DFT results

trigonal W$_4$S$_3$Se$_5$ (space group P3m1, #156) ((0001)-plane biaxial strain: -1.2%) was studied in r2SCAN+D3(BJ), where its calculated lowest direct bandgap equals 0.946 eV. Within HSE06+SOC, CB electrons in monoclinic niobium tetrabromide (NbBr$_4$) (space group C2/m, #12) is found to have a thermoelectric power (TEP) at 600 K with doping of 1e+18 per cubic centimetre of -680 uV/K, a thermoelectric power (TEP) at 600 K with doping of 1e+19 per cubic centimetre of -482 uV/K, a thermoelectric power (TEP) at 600 K with doping of 1e+20 per cubic centimetre of -287 uV/K and a thermoelectric power (TEP) at 600 K with doping of 1e+21 per cubic centimetre of -107 uV/K. Within r²SCAN, tetragonal NbV$_3$Ru$_4$ (space group P4/mmm, #123) is found to have a modulus of elasticity in shear of 96.7 GPa, a Young's modulus of 257 GPa, a Poisson's ratio ν of 0.33, a density ρ of 9.62 g/cm3, a bulk modulus of 252 GPa and a universal anisotropy index A^U of 0.05. cubic NaLi$_3$Nb$_4$O$_{12}$ (space group Im$\bar{3}$m, #229) was studied in r2SCAN+rVV10 (remark: doubtful), where its orientationally averaged effective hole mass (harmonic average) equals 1.580 m₀. Within r2SCAN+rVV10 and r2SCAN, tetragonal C$_4$H$_6$FN$_3$Zn (space group I$\bar{4}$2d, #122) is found to have a highest piezoelectric harvester figure of merit of 0.11 GPa. Within r2SCAN+D3(BJ), a 2D sheet of CdI2-type titanium ditelluride (number of layers: 3) is found to have a cleavage energy E$_{cl}$ of 0.45 J m-2. delafossite copper gallium oxide was studied in Boltzmann equation in r2SCAN, where its highest-to-lowest directional ratio of lattice thermal conductivity κ$_l$ at 300 K obtained by solving the BTE with r2SCAN force constants equals 1.85, its lowest directional κ$_L$ at 300 K (r2SCAN, phonon BTE) equals 23.24 W m⁻¹ K⁻¹, its mode-averaged phonon linewidth normalized by frequency at 300 K with the r2SCAN meta-GGA equals 1.7 % and its average lattice thermal conductivity at 300 K from the Boltzmann transport equation with r2SCAN equals 29.82 W m⁻¹ K⁻¹. grossular (Ca$_3$Al$_2$Si$_3$O$_{12}$) was studied in vdW-DF2, where its elastic stiffness c33 equals 284 GPa, its elastic stiffness c44 equals 94.0 GPa and its elastic stiffness c66 equals 94.0 GPa. In experiments on it, the C44 is 102.9 GPa (grossular garnet, single crystal, 300 K). hexagonal LaNbB$_4$ (space group P6/mmm, #191) was studied in GGA-PBEsol, where its compression modulus equals 206 GPa. Within r²SCAN, rhombohedral Pt$_2$Cu$_2$Ge (space group R$\bar{3}$m, #166) is found to have a g(E$_F$) of 0.19 per eV per atom. rhombohedral Cs$_2$AuCl (space group R$\bar{3}$m, #166) was studied in r²SCAN, where its atomic volume equals 45.5 Å³/atom. tetragonal MgMn$_3$Te$_4$ (space group P$\bar{4}$m2, #115) was studied in r²SCAN, where its Néel transition temperature equals 96 K, its MFA critical temperature T$_c$ equals 190 K, its paramagnetic Curie temperature θ$_p$ equals -418 K and its magnon bandwidth equals 28 meV. Within r²SCAN, tetragonal FePd$_{15}$Cu$_4$ (space group P4/mmm, #123) is found to have an atomic volume of 14.2 Å³/atom. cubic CuAl$_5$S$_8$ (space group F$\bar{4}$3m, #216) was studied in r²SCAN, where its compression modulus equals 98 GPa. Within GGA-PBEsol, W3Mo3Al2 (space group Pmm2) (remark: without LO-TO splitting) is found to have a highest optical phonon frequency at Γ of 360 cm^-1. Within r²SCAN, hexagonal Pt$_2$Zn$_3$Ge$_2$ (space group P6$_3$/mmc, #194) is found to have an imaginary part of the interband dielectric function at 0.5 eV of 61, an imaginary part of the interband dielectric function at 0.75 eV of 50, an imaginary part of the interband dielectric function at 1 eV of 34, an imaginary part of the interband dielectric function at 1.25 eV of 21, an imaginary part of the interband dielectric function at 1.5 eV of 22 and an imaginary part of the interband dielectric function at 2 eV of 22. Within HSE, a Cl atom occupying an O lattice site in tetragonal magnesium gallate (MgGa$_2$O$_4$) (space group P4$_1$22, #91) (8d: 0.01, 0.26, 0.75) (remark: further charges may be stable) is found to have a (+/0) defect level above the top of the valence band of 4.71 eV and a donor ionization energy (+/0) of 0.04 eV. Within r2SCAN+SOC, RbKSiS3 (space group C2/m) is found to have a r2SCAN+SOC band gap of 3.18 eV. Within r²SCAN, rhombohedral calcium orthotellurate (Ca$_3$TeO$_6$) (space group R$\bar{3}$, #148) is found to have an effective mass of holes in the a–b plane of 3.8 m₀ and a hole effective mass along the c axis of 5.2 m₀. tetragonal Fe$_6$GaSi(100) (space group P4/mmm, #123) (Fe$_3$Si termination above Fe$_3$Ga) was studied in r²SCAN, where its work function Φ equals 4.69 eV. monoclinic CsOsOBr$_4$ (space group C2/m, #12) was studied in r2SCAN+rVV10, where its ΔE$_f$ equals -0.93 eV atom⁻¹. Fr3Mn2Br8 (space group R-3m) was studied in r2SCAN+U+rVV10, where its magnetic moment equals 0.69 μB/atom. rhombohedral Pb$_2$CdSnSe$_4$(11$\bar{2}$0) (space group R3m, #160) (film 4.2 angstroms in thickness) was studied in LDA, where its surface ionization potential (IP) equals 5.13 eV. Within HSE06+SOC, BiIn2Te4 (space group P4/nnc) is found to have an intrinsic thermopower at 600 K with a scattering rate proportional to the density of states of 962 uV/K and an intrinsic thermopower at 900 K with a scattering rate proportional to the density of states of 630 uV/K. tetragonal NbRhAu (space group I4mm, #107) was studied in HSE, where its density of electronic states g(E) within roughly 0.2 eV on either side of the Fermi level equals 0.479 states/eV per atom and its average band velocity magnitude at E$_F$ equals 4.404 10⁵ m/s. Within GW (G₀W₀@r2SCAN), HfZr2TiO8 (space group C222) is found to have a calculated lowest direct bandgap of 4.940 eV. Within r2SCAN+rVV10 and r2SCAN, rhombohedral P$_2$TeS$_6$ (space group R3, #146) (remark: signs depend on the cell's orientation) is found to have a piezoelectric modulus e$_{11}$ of -0.06 C/m2, a piezoelectric modulus e$_{14}$ of 0.22 C/m2, a piezoelectric modulus e$_{15}$ of -0.10 C/m2, a piezoelectric modulus e$_{22}$ of 1.01 C/m2, a piezoelectric modulus e$_{31}$ of 0.01 C/m2 and a piezoelectric modulus e$_{33}$ of -0.07 C/m2. Within SCAN, monoclinic BaAgAuSiSe$_4$ (space group C2, #5) (remark: doubtful: it includes the strain energy of another functional's geometry) is found to have a ΔE$_f$ of -0.87 eV atom⁻¹. trigonal SrAgIrF$_6$ (space group P$\bar{3}$1c, #163) was studied in r2SCAN shifted to the HSE06 gap, where its n(0) equals 1.70, its high-frequency relative permittivity equals 2.89, its n at 589 nm equals 1.72, its birefringence Δn at long wavelengths equals 0.037, its Δn at 589 nm equals 0.042 and its Abbe no. equals 39. cubic CsPbCl$_3$(110) with a cubic BP(110) overlayer was studied in r2SCAN+rVV10, where its W$_{sep}$ equals 0.617 J m-2, its shortest nearest-neighbour distance across the interface equals 1.94 Å and its dipole potential step across the interface equals 0.817 eV. Within r2SCAN+rVV10, Se-Ga-As glass (30 at.% Ga and 21 at.% As, balance Se) (remark: a learned potential made the glass) is found to have a density ρ of 4.73 g/cm3. trigonal InGeSe$_3$ (space group P$\bar{3}$1m, #162) was studied in HSE, where its calculated smallest direct band-gap energy E$_g$,dir equals 1.84 eV.